We ran PET-MAD-S 1.6 (machine-learned potential) on Sc1 Zn2 [P6/mmm, #191] and found that its volume of the conventional unit cell is 51.22 Å³ and its number of formula units Z is 1.

We ran HISS on B4 Sc1 Ta1 [Immm, #71] and found that its cell volume is 110.4 Å³, its number of formula units Z is 2 and its volume per atom is 9.203 Å³.

When AlPS4 (aluminium thiophosphate) [P222, #16] is calculated with r2SCAN+D4, the unit cell volume (12 atoms) is 306.6 Å³.

We ran r2SCAN+rVV10 on Ge3NO4F3 [R3] and found that its volume of the conventional unit cell (hexagonal axes) is 514.9 Å³ and its number of atoms in the cell is 33.

When Al2 Ca1 Pt3 [P6/mmm, #191] is calculated with SevenNet-0 (machine-learned potential), the unit cell volume is 108.4 Å³ and the number of formula units Z is 1.

When Cl1 Eu2 H6 Ir1 [R-3m, #166] is calculated with GGA-PBE, the unit-cell volume (hexagonal axes, Z = 3) is 429.6 Å³ and the volume per atom is 14.32 Å³.

When Cu2 Ta1 Ti1 [Pmmm, #47] is calculated with GGA-PBE, the volume of the conventional unit cell (4 atoms) is 58.93 Å³.

We ran r²SCAN on Zr2W3Al [P63/mmc] and found that its unit cell volume (12 atoms) is 217.1 Å³.